First-principles data

strained cells' stresses (r2SCAN+rVV10) run on CuZn2AlTe4 (I-42m) finished: longitudinal elastic modulus (AMSET input) = 90 GPa
strained cells' stresses (r2SCAN+rVV10) run on As2OSe2 (P-1) finished: longitudinal elastic modulus (AMSET input) = 38 GPa
strained cells' stresses (r2SCAN+rVV10) run on soda niter (sodium nitrate) finished: longitudinal elastic modulus (AMSET input) = 59 GPa
strained cells' stresses (r2SCAN) run on Cu2HgSiTeS3 (Cm) finished: longitudinal elastic modulus (AMSET input) = 104 GPa
strained cells' stresses (r2SCAN) run on Rb2Zn3Sn2Sb6 (I-43m), temperature: 600, bands: hse06, carriers: holes, doping: 19 finished: longitudinal elastic modulus (AMSET input) = 72 GPa
strained cells' stresses (r2SCAN+rVV10) run on Mg2HgSe3 (Cc) finished: longitudinal elastic modulus (AMSET input) = 72 GPa
strained cells' stresses (r2SCAN) run on CuHg2AlTe4 (I-42m), temperature: 600, bands: hse06, carriers: electrons, doping: 19 finished: longitudinal elastic modulus (AMSET input) = 72 GPa